Calculated properties

MACE-MPA-0 (machine-learned potential) run on TiMoN2 in R-3m finished: Voigt–Reuss–Hill shear modulus = 114.0 GPa, VRH Young's modulus = 300.9 GPa, C11 = 444.7 GPa, C12 = 195.0 GPa, C13 = 206.5 GPa, C33 = 398.1 GPa
PET-OMAD-S (machine-learned potential) run on hexagonal LaAg3In2 in P63/mmc finished: Voigt–Reuss–Hill shear modulus = 14.20 GPa, VRH Young's modulus = 39.96 GPa, C11 = 101.0 GPa, C12 = 73.99 GPa, C13 = 50.14 GPa, C33 = 98.80 GPa
MACE-MPA-0 (machine-learned potential) run on Ni6Al5Ge in Cmmm finished: Voigt–Reuss–Hill shear modulus = 55.10 GPa, VRH Young's modulus = 148.8 GPa, polycrystalline Poisson's ratio ν (Hill average) = 0.351, longitudinal acoustic velocity (polycrystalline average) = 6.114 km/s, polycrystalline shear wave velocity = 2.933 km/s, elastic-constant Debye temperature T_D = 427.8 K
PET-OMAD-S (machine-learned potential) run on tetragonal HfGaSn2 in I4/mmm finished: Voigt–Reuss–Hill shear modulus = 22.95 GPa, VRH Young's modulus = 63.69 GPa, C11 = 119.2 GPa, C12 = 104.6 GPa, C13 = 66.18 GPa, C33 = 137.8 GPa
EAM (force field) run on triclinic PtCu5Ni in P1 finished: Voigt–Reuss–Hill shear modulus = 63.19 GPa, VRH Young's modulus = 167.1 GPa, ω_max(Γ) of the simulation cell = 272.9 cm-1, mixing enthalpy with respect to R-3 PtNi6 and R-3 PtCu6 = 5.453 meV per atom, polycrystalline Poisson's ratio ν (Hill average) = 0.322, longitudinal acoustic velocity (polycrystalline average) = 4.535 km/s
r2SCAN meta-GGA run on orthorhombic Ca3LuNP2 in Immm finished: Voigt–Reuss–Hill shear modulus = 54.17 GPa, VRH Young's modulus = 131.0 GPa, polycrystalline Poisson's ratio ν (Hill average) = 0.209, longitudinal acoustic velocity (polycrystalline average) = 6.024 km/s, polycrystalline shear wave velocity = 3.653 km/s
PET-OMAD-S (machine-learned potential) run on orthorhombic IrCu2Al4 in Cmmm finished: Voigt–Reuss–Hill shear modulus = 78.64 GPa, VRH Young's modulus = 197.4 GPa, polycrystalline Poisson's ratio ν (Hill average) = 0.255
PET-OMAD-S+D3(BJ) (machine-learned potential) run on monoclinic LiCuIn2Se2S2 in C2 finished: Voigt–Reuss–Hill shear modulus = 16.92 GPa, VRH Young's modulus = 45.96 GPa, polycrystalline Poisson's ratio ν (Hill average) = 0.358, longitudinal acoustic velocity (polycrystalline average) = 3.958 km/s, polycrystalline shear wave velocity = 1.861 km/s, elastic-constant Debye temperature T_D = 221.9 K